compound  space group  functional  total magnetic moment per atom [μB/atom]
rhombohedral V3CrMg2O8  R-3, rhombohedral  r2SCAN+U  0.21